At the r2SCAN level, Ni$_2$Rh$_8$RuFe (#8) shows a unit-cell volume (Z = 2) of 318.3 Å³.

According to r2SCAN, Ru$_2$N (#136) has a unit-cell volume (Z = 2) of 69.26 Å³ and a volume per atom of 11.54 Å³.

At the HSE06 level, Mg7Sb (P-6m2) shows a unit-cell volume of 182.9 Å³ and a number of atoms in the cell of 8.

At the r²SCAN+rVV10 level, TaMg$_5$O$_6$ (#12) (remark: doubtful: a missing or small moment may come from starting with too little spin, or none) shows a unit-cell volume of 235.8 Å³ and a number of atoms in the cell of 24.

According to LDA, CoSbH$_3$ (#63) has a unit-cell volume (20 atoms) of 202.4 Å³.

At the PBE level, SnSi$_2$O$_6$ (#5) shows a unit-cell volume of 267.9 Å³, a number of formula units Z of 2 and a volume per atom of 14.89 Å³.

According to r²SCAN+rVV10, RbIO$_2$F$_2$ (#29) has a unit-cell volume of 437.0 Å³ and a number of formula units Z of 4.

According to PET-OMAD-S (machine-learned potential), Cd$_3$S$_2$Se (#156) has a unit-cell volume (Z = 1) of 154.9 Å³ and a volume per atom of 25.82 Å³.

According to LDA, rutile SnO$_2$ has a unit-cell volume (6 atoms) of 73.14 Å³.

According to PBE, M'-TaYO$_4$ has a unit-cell volume (Z = 2) of 150.7 Å³ and a volume per atom of 12.56 Å³.

At the r2SCAN level, MoO2Cl2 (Pna21) shows a unit-cell volume of 440.0 Å³ and a number of formula units Z of 4.

According to r²SCAN+rVV10, Sn$_2$CrNaSe$_6$ (#162) has a unit-cell volume of 267.1 Å³, a number of formula units Z of 1 and a volume per atom of 26.71 Å³.